tetragonal ordered CdSn0.5Si0.5P2 (I-4, no. 82), substitutional Cu impurity at the Cd site
functional: r2SCAN, against HSE06's band edges
defect's acceptor level, above the valence-band top: 0.44 eV
defect's deepest level, from the nearer band edge: 0.44 eV